When TlCu₂TcCl₈ in P-1, No. 2 is calculated with r²SCAN+U+rVV10, the distance to the convex hull is 52 meV/atom, the crystallographic density Dx is 4.04 g/cm³ and the formation energy with SOC is -0.883 eV atom⁻¹.
When AuBr in P42/ncm (at 300 K) is calculated with r²SCAN+rVV10, the median vg (heat carriers, highest-κ direction) is 0.83 km s⁻¹ and the median relaxation time τ of the heat carriers in the direction of maximum thermal conductivity is 2.6 ps.
We ran r²SCAN+rVV10 shifted to the HSE06 gap on C₆H₉ClN₂O₆P₂ in P-1, No. 2 and found that its direct absorption onset at α = 1 μm⁻¹ is 3.47 eV, its computed absorption threshold measured from the band-gap energy is 0.11 eV, its direct absorption onset at α = 10 μm⁻¹ is 3.61 eV, its coefficient of direct absorption for 589 nm light is 0.00 per μm and its maximum theoretical PV efficiency for a 0.5-micrometer-thick absorber (direct absorption only) is 1.4 %.
When Ba2LaNpO6 in P21/c is calculated with DFT-r2SCAN, the computed energy gap is 1.11 eV.
When Nb2FeCo3 in P63/mmc is calculated with r²SCAN with spin–orbit coupling, the niobium orbital moment m_orb for S ∥ a is 0.001 Bohr magnetons, the iron orbital moment m_orb for S ∥ a is 0.047 Bohr magnetons, the cobalt orbital moment m_orb for S ∥ a is 0.081 Bohr magnetons, the μ_orb of Nb (spins ∥ [120]) is -0.003 Bohr magnetons, the μ_orb of Fe (spins ∥ [120]) is 0.047 Bohr magnetons and the μ_orb of Co (spins ∥ [120]) is 0.076 Bohr magnetons.
When KMo₆S₈ in R-3, No. 148 is calculated with DFT-HSE06, the computed energy gap is 0.00 eV. When it is measured, the band gap is 0 eV (Chevrel, a metal, no gap).
We ran DFT-r2SCAN on CaY₂Au₃In₃ in Amm2, No. 38 and found that its C44 is 45.4 GPa, its C55 is 56.9 GPa and its C66 is 52.2 GPa.
We ran mBEEF on LaY₂B₆ in R-3m, No. 166 and found that its average DOS within approximately ±0.2 eV of the Fermi level is 0.416 states/eV per atom.
We ran r²SCAN+rVV10 with HSE06 band edges on a Te-on-Se antisite (Te_Se) in Zn₂TeSe in P3m1, No. 156 (in the growth that favours it most) and found that its defect formation energy E^f for a mid-gap Fermi level is -0.08 eV.
When Rb7Th2P6Se21 in P-1 is calculated with r²SCAN+rVV10, the shortest P–Se bond length is 2.13 Å, the shortest Th–Se bond length is 2.94 Å and the shortest Rb–Se bond length is 3.33 Å.
When PtInBi in F-43m is calculated with DFT-HSE06, the computed energy gap is 0.00 eV.
We ran DFT-r2SCAN on YScMg3 in P-1 and found that its Vzz at the Y nucleus is -2.54 ×10²¹ V/m², its electric field gradient asymmetry η at the yttrium nucleus is 0.57, its Vzz at the Sc nucleus is -0.51 ×10²¹ V/m², its electric field gradient asymmetry η at the scandium nucleus is 0.68, its unsigned quadrupole coupling constant (QCC) of Sc is 2.73 MHz and its max. NQR freq. (Sc) is 0.556 MHz.
We ran DFT-r2SCAN on Ir₆CuGa₅ in Cmmm, No. 65 and found that its shortest Ir–Ga bond length is 2.57 Å and its shortest Ir–Cu bond length is 2.62 Å.
We ran r²SCAN with HSE06 band edges on an Os vacancy defect (Vac_Os) in LiMg₄Os₂H₁₃ in P6₃/mmc, No. 194 (in equilibrium with the phases into which the crystal would decompose) (remark: further charges may be stable) and found that its defect formation energy E^f for a mid-gap Fermi level is 3.48 eV.
We ran r²SCAN+rVV10 on Fr₂TlBiI₆ in Fm-3m, No. 225 and found that its shortest Bi–I bond length is 3.05 Å, its shortest Tl–I bond length is 3.23 Å and its shortest Fr–I bond length is 4.44 Å.
When Ru incorporated on the Fe sublattice (Ru_Fe) in Mn₂FeNi in P4/mmm, No. 123 (1 in 8) is calculated with DFT-PBEsol, the ΔE_sub is 0.14 eV.
We ran DFT-r2SCAN on the (10-10) surface of 4H-SiC in P63mc (ending in SiC over Si2C2) and found that its position of filled surface states above the valence band edge is 0.66 eV, its unoccupied surface-state depth (Ec − Ess) is 1.03 eV and its mean in-plane tensile surface stress is -0.1 N/m.
When La₂NiRh in P2₁/m, No. 11 is calculated with DFT-r2SCAN, the interband ε2 at 3 eV is 16 and the interband ε2 at 5 eV is 6.5.
We ran r²SCAN+U on BaMgNiF₆ in P-31c, No. 163 and found that its mean Ni spin moment together with the spin it induces in its surroundings is 2 Bohr magnetons.
When Rb₂KIF₆ in P-1, No. 2 is calculated with DFT-r2SCAN, the electron effective mass mn* (density of states) is 3.2 mₑ, the conduction-band effective DOS at room temperature is 1.4e+20 cm^-3, the energy difference between the first and second conduction bands is 0.18 eV, the valence-band hole effective mass is 17 mₑ, the valence-band density-of-states effective mass is 20 mₑ and the effective density of states for holes at room temperature is 2.2e+21 cm^-3.
We ran r²SCAN+U+rVV10 shifted to the HSE06 gap on KCaCo2Cl8 in P-1 and found that its refractive index in the long-wavelength limit is 2.94, its ε∞ is 8.67, its refractive index n (λ = 589 nm) is 1.57, its Δn (long-wavelength limit) is 2.174, its optical birefringence at 589 nm is 0.363 and its direct absorption onset at α = 1 μm⁻¹ is 0.43 eV.
When Ba₃NbF₁₀ in Cmcm, No. 63 (at 300 K) is calculated with DFT-r2SCAN, the median phonon mean free path for heat conduction is 8.9 nm, the median speed of heat-carrying phonons is 2.1 km s⁻¹ and the median relaxation time of heat-carrying phonons is 4.1 ps.
When CdInBiSe in R3m, No. 160 is calculated with DFT-HSE06 (remark: doubtful: it includes the strain energy of another functional's geometry), the heat of formation is -0.36 eV atom⁻¹.
We ran DFT-PBE on Ba₃Dy₂P₄S₁₆ in Pbcn, No. 60 and found that its heat of formation is -1.19 eV atom⁻¹.
When Y3AlN4 in R-3m is calculated with DFT-r2SCAN, the V/N is 13.0 Å³ per atom.
We ran r²SCAN+rVV10 with HSE06 band edges on a CaCN₂ (01-12) (R-3m)/AlInN₂ (100) (Pmc2₁) [wurtzite (11-20)] junction and found that its VBO (CaCN₂ − AlInN₂) is -0.73 eV and its CBO (CaCN₂ − AlInN₂) is 1.61 eV.
We ran DFT-r2SCAN on aluminogermanate sodalite Li₄Al₃Ge₃O₁₂Cl and found that its dE_g/dP is 99.6 meV/GPa, its computed derivative of the band gap with respect to ln V is -5.49 eV, its computed volume deformation potential of the minimum direct band gap is -5.50 eV and its bulk modulus is 55.1 GPa.
When P incorporated on the S sublattice (P_S) in Th₂S₅ in Pbcn, No. 60 (site 8d at 0.1 0.4 0.15) is calculated with DFT-HSE06, the E(0/−) - E_VBM is 0.55 eV and the E_CBM - E(0/−) is 2.18 eV.
We ran DFT-r2SCAN on LiAlSi2O6 in C2/c and found that its Vzz at the Li nucleus is -0.081 ×10²¹ V/m², its electric field gradient asymmetry η at the lithium nucleus is 0.94, its unsigned quadrupole coupling constant (QCC) of Li is 0.078 MHz, its max. NQR freq. (Li) is 0.045 MHz, its Vzz at the Al nucleus is 0.76 ×10²¹ V/m² and its electric field gradient asymmetry η at the aluminum nucleus is 0.95.
When SrCaRu₂O₆ in Pmc2₁, No. 26 is calculated with DFT-r2SCAN, the shortest Ru–O bond length is 1.97 Å, the shortest Ca–O bond length is 2.35 Å and the shortest Sr–O bond length is 2.44 Å.
When Sc₂Ti₃Si₄ in Pnma, No. 62 is calculated with DFT-r2SCAN (remark: the magnetic order is undecided), the magnetization M is 0.13 μB per atom.
We ran DD-RSH-CAM on Li incorporated on the Zn sublattice (Li_Zn) in Ba₂ZnO₃ in C2/c, No. 15 and found that its E(+/−) - E_VBM is 1.81 eV and its E_CBM - E(+/−) is 3.99 eV.